Computed values

## zinc-blende SiGe in F-43m, Sb on Si's site next to Sn on Ge's site, an ordered alloy
hybrid DFT (HSE06) results
remark: shallow levels aren't counted
only stable charge: 1 e